Simulation summary

Pb3CdS4 (lead cadmium sulfide) (R-3m, #166) by LDA -> hole mass (harmonic mean over directions) 0.243 m_e
MgTe (R-3m), at 300 K by r²SCAN+rVV10 -> frequency below which heat is carried in 100 nm grains (50%) 44 cm-1, frequency below which heat is carried in 100 nm grains (90%) 84 cm-1